DFT results

We ran HISS on As₂BaIr₂ (space group No. 139) and found that its lowest optical phonon at the zone centre (negative if imaginary) is 78.56 cm⁻¹.